With AM05, we obtain for SrBaZr2O6 (space group P4/mmm, tetragonal) a unit cell volume (10 atoms) of 144.1 Å³.
With MACE-MPA-0 (machine-learned potential), we obtain for ScInBiO2 (space group I4mm, tetragonal) a unit cell volume (Z = 2) of 186.8 Å³ and a volume per atom of 18.68 Å³.
With DFT (r2SCAN), we obtain for NiMnS2 (space group R-3m, rhombohedral) a unit cell volume (hexagonal axes) of 185.9 Å³ and a number of atoms in the cell of 12.
Calculations on TiIn2Sn (space group Pmma, orthorhombic) with DFT (r2SCAN) yield a unit cell volume (8 atoms) of 179.9 Å³.
Calculations on Nb3Co2NiSi3 (space group P3m1, trigonal) with MACE-MPA-0 (machine-learned potential) yield a unit cell volume of 137.7 Å³ and a number of atoms in the cell of 9.
Calculations on Sr5Cd (space group P4/mmm, tetragonal) with DFT-PBEsol yield a unit cell volume of 269.6 Å³ and a number of atoms in the cell of 6.
With r2SCAN+rVV10, we obtain for Rh2CuSi2 (space group P4/mbm, tetragonal) a unit cell volume (Z = 2) of 129.7 Å³.
Calculations on BePt7(SO4)8 (space group P-1, triclinic) with hybrid DFT (HSE06) yield a unit cell volume of 708.5 Å³, a number of atoms in the cell of 48 and a volume per atom of 14.76 Å³.